Computed values

Q: What does r²SCAN+rVV10 give for BaPoO3 (P21/m)?
A: The volume of the conventional unit cell (10 atoms) is 188.2 Å³.

Task: estimate the PET-OMat-S (machine-learned potential) result for MgIr2In (Fm-3m).
Answer: unit cell volume (16 atoms) 258.5 Å³

Q: What does DFT-HSE06 give for HfFe5S6 (P-31m) (remark: not the ground state)?
A: The volume of the conventional unit cell (12 atoms) is 173.3 Å³.

Q: What does HSE12s give for Sc2HfIr2 (P-3m1)?
A: The unit cell volume is 98.41 Å³ and the number of atoms in the cell is 5.

Task: estimate the DFT-r2SCAN result for LuAgS2 (I41md).
Answer: unit cell volume 336.6 Å³ and number of atoms in the cell 16

Q: What does DFT-HSE06 give for Ru3Sn7 (Im-3m)?
A: The unit cell volume is 811.6 Å³ and the number of formula units Z is 4.

Task: estimate the DFT-r2SCAN result for Mg2Zr2NiPdIn2 (P-4m2).
Answer: cell volume V 150.2 Å³ and number of formula units Z 1

Q: What does WC give for TiNbAl (P63/mmc)?
A: The unit cell volume (Z = 2) is 98.58 Å³.

Task: estimate the DFT-r2SCAN result for KNaMoO4 (C2/m).
Answer: conventional cell volume (28 atoms) 455.3 Å³ and volume per atom 16.26 Å³

Q: What does DFT-r2SCAN give for HgPb3 (Pm-3m)?
A: The volume of the conventional unit cell (4 atoms) is 117.9 Å³ and the volume per atom is 29.47 Å³.

Q: What does DFT-r2SCAN give for Fe4Ge3 (R-3m)?
A: The unit cell volume (hexagonal axes, 63 atoms) is 871.9 Å³.

Task: estimate the PBE+D3(BJ) result for Sb2SeTe2 (R3m).
Answer: cell volume V (hexagonal axes) 442.9 Å³ and number of atoms in the cell 15

Q: What does r²SCAN+rVV10 give for CsRbMg2Bi2 (P4mm)?
A: The cell volume V (6 atoms) is 219.3 Å³.

Q: What does DFT-r2SCAN give for KCuO (Cmcm)?
A: The unit cell volume (12 atoms) is 254.8 Å³.

Task: estimate the DFT-PBEsol result for Mg5FeNi2O8 (P4/mmm) (remark: not the ground state).
Answer: volume of the unit cell (Z = 1) 148.0 Å³

Q: What does DFT-r2SCAN give for Mn3CoAs2 (P-4m2)?
A: The volume of the conventional unit cell (6 atoms) is 89.40 Å³.

Q: What does DFT-PBEsol give for ZrCu4Cd (F-43m)?
A: The volume of the conventional unit cell (24 atoms) is 336.6 Å³.

Task: estimate the PET-MAD-S 1.6 (machine-learned potential) result for Mg2AgH5 (Cmcm).
Answer: volume of the unit cell 341.6 Å³ and number of formula units Z 4

Task: estimate the DFT-PBE result for Cr4Fe2C (Fd-3m).
Answer: unit cell volume (112 atoms) 1186 Å³

Task: estimate the DFT (LDA) result for Ag4SnSb (P4/mmm).
Answer: cell volume 112.7 Å³, number of formula units Z 1 and volume per atom 18.79 Å³

Task: estimate the rigid-ion Morse (force field) result for Sr2ZrSnO6 (P4/mmm).
Answer: cell volume (10 atoms) 139.3 Å³

Task: estimate the DFT-PBEsol result for Hf3Co3Ge2Si (P-6).
Answer: volume of the unit cell (Z = 1) 130.1 Å³ and volume per atom 14.46 Å³

Task: estimate the r²SCAN+rVV10 result for Ca4La2SiTe5 (P-3m1).
Answer: cell volume V 386.0 Å³ and number of atoms in the cell 12

Task: estimate the r²SCAN+rVV10 result for Tl2CaTe2 (R-3m).
Answer: unit-cell volume (hexagonal axes, 15 atoms) 513.8 Å³ and volume per atom 34.25 Å³

Q: What does DFT-r2SCAN give for BaMo2O6 (P-31m)?
A: The unit cell volume is 138.0 Å³ and the number of formula units Z is 1.

Q: What does DFT-PBEsol give for Li3RhO4 (Cmmm)?
A: The volume of the conventional unit cell (16 atoms) is 139.1 Å³.

Task: estimate the PET-OMat-S (machine-learned potential) result for Rb2TeSeS4 (P1).
Answer: cell volume V 264.5 Å³ and number of atoms in the cell 8

Task: estimate the DFT-r2SCAN result for ZrPtSi (P-62m).
Answer: volume of the unit cell 147.9 Å³ and number of formula units Z 3

Q: What does r²SCANh give for pyrochlore lanthanum stannate?
A: The volume of the unit cell (88 atoms) is 1226 Å³ and the volume per atom is 13.93 Å³.

Task: estimate the r²SCAN+U result for Na2FeAlO4 (P2/m).
Answer: cell volume 80.16 Å³ and number of formula units Z 1

Task: estimate the DFT-HSE06 result for SrHg2In2 (I4/mmm).
Answer: cell volume (Z = 2) 274.0 Å³

Task: estimate the r²SCANh result for Cd2P2O7 (cadmium diphosphate) (C2/m).
Answer: unit cell volume (22 atoms) 272.8 Å³